Crystal  Symmetry  Case  Method  Remark  Result  experiment
Gd2Pd2Sn  P4/mbm, tetragonal  -  r²SCAN  -  bulk modulus 93 GPa  -
AgAl(11-20) surface  P-6m2, hexagonal  t_film = 4.5 Å  GGA-PBEsol  doubtful  density of states within about 0.2 eV of the Fermi level 0.521 states/eV per atom  -
AsO2S4Sb3  P-1, triclinic  -  r²SCAN+D4  -  mean electron effective mass 0.54 electron masses  -
Ca2Mg2Pd  I4/mmm  -  r²SCAN  -  formation energy -0.3 eV per atom  -
NaLiZnBr4  Pna21  -  r²SCAN+rVV10  -  formation energy -1.4 eV per atom  -
BiSbSe2Te  C2/m  -  vdW-DF-cx  doubtful: the gap is so narrow that the bands may be inverted  hole mass (harmonic mean over directions) 0.107 m_e  -
HfPt2Sb2Zn  I-42d, tetragonal  -  r²SCAN  -  density 11.68 g/cm³; cohesive energy 4.79 eV/atom; states at Fermi level 0.035 per eV per atom  -
Cl4I4O6S2  P-1, triclinic  -  r²SCAN+D4  -  formation energy -0.6 eV per atom  -
CaSiO3  R-3c  -  PET-OMat-S (machine-learned potential)  -  mean lattice thermal conductivity at 300 K 5.719 W/(m K); lattice thermal conductivity across the c axis at 300 K 5.965 W/(m K); lattice thermal conductivity along the c axis at 300 K 5.226 W/(m K); mean lattice thermal conductivity at 300 K with a single isotope of each element 5.745 W/(m K)  CaSiO3 (wollastonite, P-1): thermal conductivity = 2.6 W/(m K) (ceramic), thermal conductivity = 4.03 W/(m K) (polycrystal, 298 K, average over crystal orientations), thermal conductivity = 4.03 W/(m K) (polycrystal, 298 K)
SrGaSiH  P3m1  +1.2% biaxial strain in the (0001) plane  GGA-PBEsol  -  theoretical smallest direct gap 0.862 eV  -
CdTe  -  slab model of the (10-10) surface, thickness ≈ 12 Å, Se substituted for the outermost Te  GGA-PBEsol  -  theoretical band gap 1.1 eV  -
Ba2HfO6Ti  Fm-3m, cubic  temperature: 300  Boltzmann equation in PET-MAD, on a structure that the potential relaxed and DFT didn't  -  mean lattice thermal conductivity at 300 K by the Boltzmann equation in a learned potential 7.02 W/(m K); lattice thermal conductivity in its best direction at 300 K by the Boltzmann equation in a learned potential 7.02 W/(m K); lattice thermal conductivity in its worst direction at 300 K by the Boltzmann equation in a learned potential 7.02 W/(m K); ratio of the best direction's lattice thermal conductivity to the worst's at 300 K by the Boltzmann equation in a learned potential 1.00; mean lattice thermal conductivity with one isotope of each element at 300 K by the Boltzmann equation in a learned potential 7.04 W/(m K); mean width of the phonons, as a share of their frequency, at 300 K by the Boltzmann equation in a learned potential 2.7 %  -